DFT results

Zr2Fe (Cmcm) was studied in HSE12s (remark: doubtful: it relaxed to a cell whose proportions differ from the given one's by over 8%), where its calculated band gap equals 0.00 eV. In experiments on Zr2Fe (phase not stated), the band gap is 0 eV (a metal, no gap).
Within r²SCAN, the (011) face of BaAg2SiS4 (I222) is found to have a surface energy of 0.48 J/m².
Ru2MnAl (P4/mmm) was studied in r²SCAN, where its quadrupole coupling size (Mn) equals 8.17 MHz, its highest NQR line (Mn) equals 2.44 MHz, its field gradient Vzz (Al) equals -0.59 ×10²¹ V/m², its field gradient's asymmetry (Al) equals 0.31, its quadrupole coupling size (Al) equals 2.08 MHz and its highest NQR line (Al) equals 0.613 MHz.
Ba3Bi2Sb4 (C2/m) was studied in r2SCAN+rVV10, where its states at the Fermi level equals 0.18 per eV per atom.
Within r2SCAN+U, BaLuCuFeO5 (P4mm) is found to have an electron mass (in the ab plane) of 0.67 m_e.
Within r2SCAN+rVV10, CaEu2Te3 (P-3m1) is found to have a formation energy of -1.95 eV per atom.
NaPuBr4 (C2/m) was studied in HSE06, where its calculated band gap equals 3.41 eV.
NaAg3ZrSe4 (P-43m) was studied in r2SCAN+D3(BJ)-ATM, where its calculated band gap equals 1.58 eV.
Tl3Mg2Br7 (Cmmm) was studied in r2SCAN+rVV10, where its calculated least direct gap equals 3.50 eV and its calculated band gap with spin-orbit coupling equals 2.97 eV.
Within r2SCAN shifted to the HSE06 gap, Cs2K4Mg2O5 (C2/m) is found to have a refractive index at 589 nm (along b) of 1.75, a refractive index at 589 nm (at 36° from c) of 1.76 and a refractive index at 589 nm (at 38° from a) of 1.80.
Hf2AlGe3 (Amm2) was studied in r²SCAN, where its shear modulus equals 83.2 GPa, its Young's modulus equals 203 GPa, its Poisson ratio equals 0.22, its density equals 9.44 g/cm³, its hydrostatic bulk modulus equals 119 GPa and its universal anisotropy index equals 0.36.
C24H16HgMn2N4S6Sb2 (P-1) was studied in r2SCAN+rVV10 shifted to the HSE06 gap, where its refractive index at long wavelengths equals 2.16, its electronic permittivity equals 4.68, its refractive index at 589 nm equals 2.37, its birefringence at long wavelengths equals 0.371, its birefringence at 589 nm equals 0.355 and its onset of direct absorption at 1 per μm equals 2.14 eV.
BaDy2MnO5 (Pnma) was studied in r2SCAN+U (remark: 4f levels left out), where its energy above hull equals 0.0 meV/atom, its density equals 7.81 g/cm³ and its net moment without 4f moments equals 0.00 μB per formula unit.
LaNi2SnN (Cmcm) was studied in r²SCAN, where its quadrupole coupling size (N) equals 1.39 MHz and its highest NQR line (N) equals 1.05 MHz.
Within r2SCAN + SOC, MnNiPtZn (I-4m2) is found to have a magnetic anisotropy constant of 3.48 MJ/m³ and a magnetic anisotropy energy of 1.1 meV per magnetic atom.
Within HSE06, C12H12N6O8 (P21/c) is found to have a calculated band gap of 3.49 eV.
CaMgPd2Ga2 (P-3m1) was studied in r²SCAN, where its interband ε2 (0.5 eV) equals 38, its interband ε2 (0.75 eV) equals 35, its interband ε2 (1 eV) equals 29, its interband ε2 (1.25 eV) equals 14, its interband ε2 (1.5 eV) equals 13 and its interband ε2 (2 eV) equals 10.
Within r2SCAN+rVV10, melt-quenched amorphous B73C27 (at.%, 1.938 g/cc) (remark: a learned potential made the glass) is found to have a Young's modulus of 214.175 GPa, a mean coordination of 4.580, a mean bond length of 1.716 Å, a formation energy of 0.372 eV/atom and a pressure of -7.171 GPa.
TiGaAl4 (Cmc21) was studied in r²SCAN, where its wavelength (dip in reflectance) equals 580 nm and its reflectance (dip in reflectance) equals 63 %.
Within SevenNet-l3i5 (machine-learned potential), In substituting for Mg (site 1 of 3) in Mg5ZnGa6 (Immm) (1 in 15) is found to have a substitution energy of 0.43 eV.
ScCoIn5 (P4/mmm) was studied in r²SCAN, where its unscreened plasma energy of free electrons equals 4.29 eV, its least unscreened plasma energy over polarisations equals 3.44 eV, its lowest plasmon equals 12.43 eV, its sunlight absorbed by an opaque piece equals 40 %, its daylight through a 10 nm film equals 13 % and its width of hyperbolic range equals 0.00 eV.
Within GGA-PBEsol, Ag2Hg2P2Se7S (P1) (remark: doubtful) is found to have a mean electronic relative permittivity of 10.51 and a long-wavelength refractive index (mean over directions) of 3.241.
Sn2Sb (R-3m) was studied in HSE06 with spin-orbit coupling, where its band gap by HSE06 with spin-orbit coupling equals 0.00 eV and its topological band gap by HSE06 equals 0.00 eV.
Within HSE03, CrPt5 (Pm) (uniaxial strain ε = -1.2% along [010]) is found to have a density of states within about 0.4 eV of the Fermi level of 0.656 states/eV per atom, a largest spin moment on one atom of 3.466 μB, an energy relative to the unstrained cell of 2.534 meV/atom and a uniaxial stress, positive in tension of -4.174 GPa.
Nd5Sb4Te (I4/m) was studied in r2SCAN+rVV10 (remark: 100% if the elements aren't told apart), where its share of the equilibrium shape on its main form of face equals 67 %.
Within HSE06, S substituting for N in Mn3N2 (I4/mmm) (1 in 10) (remark: not the ground state) is found to have a net spin moment of the cell of 46.3 μB and a largest spin moment on one atom of 3.306 μB.
YScRh (P-62m) was studied in r²SCAN, where its elastic constant (C11) equals 116 GPa, its elastic constant (C12) equals 76.0 GPa, its elastic constant (C13) equals 76.4 GPa, its elastic constant (C33) equals 96.5 GPa and its elastic constant (C44) equals 10.7 GPa.
BeCdSn2P4 (I-4) was studied in HSE06 + SOC, where its undoped Seebeck coefficient with scattering by density of states (900 K) equals -407 μV/K.
Mg2RuZn3 (R-3m) was studied in r²SCAN (remark: metallic, and in good metals electrons carry most of the heat), where its bulk over shear modulus equals 2.06, its longitudinal sound speed equals 5.24 km/s, its transverse sound speed equals 2.84 km/s, its mean sound speed equals 3.17 km/s, its Debye temperature equals 377 K and its minimum lattice thermal conductivity equals 0.97 W/(m K).
Within PBEsol+U, Mg2Zn3CdS2Se4 (P1) is found to have a calculated smallest direct gap of 1.863 eV.
Within r²SCAN, Ag3ZnAl2 (Pmmn) is found to have a volume of 16.1 Å³ per atom.
Ni2Rh (I4/mmm) (double counting: fixed, kelvin: 600) was studied in r2SCAN+DMFT at 600 K with a fixed double counting, where its magnetic ions' share of the states at the poorer edge of the gap by DMFT, taken as 0 if there is no gap or a wide band sets it equals 0.00 %.